* CaEu3Cl4F4 (space group P4mm): r2SCAN meta-GGA unit cell volume (Z = 1) 226.6 Å³
* Pd2Ni6N (space group Fm-3m, no. 225): r2SCAN meta-GGA unit cell volume 395.6 Å³, number of atoms in the cell 36
* RhO2 (space group P42/mnm, no. 136): SevenNet-l3i5 (machine-learned potential) unit cell volume 65.07 Å³, number of formula units Z 2
* Bi3Ru3O11 (space group Pn-3, no. 201): r2SCAN meta-GGA unit cell volume (68 atoms) 807.2 Å³, volume per atom 11.87 Å³
* LaZn (space group Pm-3m, no. 221): PET-MAD-S 1.6 (machine-learned potential) unit cell volume (Z = 1) 52.45 Å³, volume per atom 26.23 Å³
* Sn2S3Se (space group P3m1, no. 156): optB88-vdW unit cell volume 147.9 Å³, number of formula units Z 1, volume per atom 24.64 Å³
* In2BP3O12 (space group P63/m): optB86b-vdW unit cell volume (Z = 2) 454.0 Å³
* Zr4N3 (space group I4/mmm, no. 139): PET-OMat-S (machine-learned potential) unit cell volume 194.4 Å³, number of atoms in the cell 14
* Ba6AuScHf2Ge2O18 (space group I4/mmm, no. 139): r2SCAN meta-GGA unit cell volume 799.2 Å³, number of formula units Z 2
* SmBiMoO5 (space group P-1, no. 2): r2SCAN+rVV10 unit cell volume (Z = 8) 979.2 Å³
* In2Au4AsBi (space group I4/mmm, no. 139): DFT (PBEsol) unit cell volume (16 atoms) 354.8 Å³, volume per atom 22.18 Å³
* Lu3Fe4Sn4 (space group Immm): DFT (PBE) unit cell volume (22 atoms) 441.3 Å³
* Co2CuAl4 (space group R-3m, no. 166): DFT (PBEsol) unit cell volume (hexagonal axes, 21 atoms) 271.5 Å³
* Mg4Zn3O7 (space group Cm, no. 8): DFT (PBEsol) unit cell volume (28 atoms) 266.4 Å³, volume per atom 9.515 Å³
* cubic spinel ZnGa2O4: MS2 unit cell volume (56 atoms) 579.6 Å³, volume per atom 10.35 Å³
* Ba3CoFeO7 (space group I4mm, no. 107): r2SCAN meta-GGA unit cell volume 331.9 Å³, number of atoms in the cell 24